Calculated properties

Ba3Pd4P4 (C2/m)
functional: r²SCAN
wavelength (dip in reflectance): 500 nm
reflectance (dip in reflectance): 27 %

Mn₃Fe (P4/mmm)
functional: r²SCAN
wavelength (dip in reflectance): 470 nm
reflectance (dip in reflectance): 51 %

CaMg₄ (Immm)
functional: r²SCAN
wavelength (dip in reflectance): 710 nm
reflectance (dip in reflectance): 77 %

Ba₂Pt (Fm-3m)
functional: r²SCAN
wavelength (dip in reflectance): 500 nm
reflectance (dip in reflectance): 7 %

NiPt₂O₆ (P-31m)
functional: r2SCAN+U
wavelength (dip in reflectance): 610 nm
reflectance (dip in reflectance): 18 %

Ag₅As (Amm2)
functional: r²SCAN
wavelength (dip in reflectance): 720 nm
reflectance (dip in reflectance): 69 %

SrYCu2 (Amm2)
functional: r²SCAN
wavelength (dip in reflectance): 400 nm
reflectance (dip in reflectance): 34 %

AcCuSb2 (P4/nmm)
functional: r2SCAN+rVV10
wavelength (dip in reflectance): 720 nm
reflectance (dip in reflectance): 37 %

ordered Sr₀.₇₅Ca₀.₂₅Al₂ (R3m)
functional: r²SCAN
wavelength (dip in reflectance): 520 nm
reflectance (dip in reflectance): 51 %

Ti₄Ni₅Cu (P4/mmm)
functional: r²SCAN
wavelength (dip in reflectance): 660 nm
reflectance (dip in reflectance): 44 %

BaYAu (P4/nmm)
functional: r²SCAN
wavelength (dip in reflectance): 580 nm
reflectance (dip in reflectance): 42 %

Sr₂In₃Ge (Cm)
functional: r²SCAN
wavelength (dip in reflectance): 690 nm
reflectance (dip in reflectance): 51 %

BaCu2Sn2 (C2/m)
functional: r²SCAN
wavelength (dip in reflectance): 690 nm
reflectance (dip in reflectance): 45 %

LaYMg₆ (R-3m)
functional: r²SCAN
wavelength (dip in reflectance): 720 nm
reflectance (dip in reflectance): 54 %

LaNi₂Au₃ (P6/mmm)
functional: r²SCAN
wavelength (dip in reflectance): 390 nm
reflectance (dip in reflectance): 53 %

ZrRhPtIn (F-43m)
functional: r²SCAN
wavelength (dip in reflectance): 720 nm
reflectance (dip in reflectance): 33 %

Mg2NiIrGe2 (Ibam)
functional: r²SCAN
wavelength (dip in reflectance): 430 nm
reflectance (dip in reflectance): 33 %

ordered Ba₁.₅Ca₀.₅SbO₃ (P-3m1)
functional: r²SCAN
wavelength (dip in reflectance): 420 nm
reflectance (dip in reflectance): 11 %

Hf₂PtCu₃ (P4mm)
functional: r²SCAN
wavelength (dip in reflectance): 400 nm
reflectance (dip in reflectance): 44 %

Sc2CuGa2 (P4/mbm)
functional: r²SCAN
wavelength (dip in reflectance): 570 nm
reflectance (dip in reflectance): 48 %

Ca₅Pt₂Sn (I4/mcm)
functional: r²SCAN
wavelength (dip in reflectance): 510 nm
reflectance (dip in reflectance): 45 %

Sc₃Ni (Immm)
functional: r²SCAN
wavelength (dip in reflectance): 410 nm
reflectance (dip in reflectance): 42 %

Mg₃Ag₄Zn₂In₂ (P-3m1)
functional: r²SCAN
wavelength (dip in reflectance): 720 nm
reflectance (dip in reflectance): 64 %

La₄Pt₃Cu (Pm)
functional: r²SCAN
wavelength (dip in reflectance): 460 nm
reflectance (dip in reflectance): 41 %

V4Mo4Cr (I4/mmm)
functional: r²SCAN
wavelength (dip in reflectance): 410 nm
reflectance (dip in reflectance): 56 %

CaNb₂Ru₃ (P4/mmm)
functional: r²SCAN
wavelength (dip in reflectance): 500 nm
reflectance (dip in reflectance): 54 %

LaRhSi2 (R-3m)
functional: r²SCAN
wavelength (dip in reflectance): 520 nm
reflectance (dip in reflectance): 38 %

MgAgGa₃ (P2₁/m)
functional: r²SCAN
wavelength (dip in reflectance): 580 nm
reflectance (dip in reflectance): 74 %

BaLa₂Ru (R3m)
functional: r²SCAN
wavelength (dip in reflectance): 670 nm
reflectance (dip in reflectance): 50 %

LuAgSn (P63mc)
functional: r²SCAN
wavelength (dip in reflectance): 410 nm
reflectance (dip in reflectance): 45 %

Ba₃Pd₂Sb₄ (C2/m)
functional: r2SCAN+rVV10
wavelength (dip in reflectance): 520 nm
reflectance (dip in reflectance): 39 %